Simulation summary

CuKSe3Zr in Cmcm | a learned potential, harmonic, on a structure that the potential relaxed and DFT didn't | upper-to-lower edge frequency ratio of the lowest phonon band gap (machine-learning potential, 1 if no gap): 1 | MLIP zero-point energy E_ZPE: 25.8 meV per atom | S_vib (298 K, MLIP): 228.6 J/(mol K)
Ag2S2Sr in P-3m1 | r²SCAN | phonon entropy at 50 K: 37.5 J/(mol K) | phonon entropy at 100 K: 87.5 J/(mol K) | phonon entropy at 200 K: 159.5 J/(mol K) | phonon entropy at 298 K: 206.0 J/(mol K) | phonon entropy at 600 K: 291.0 J/(mol K) | phonon entropy at 1000 K: 354.5 J/(mol K)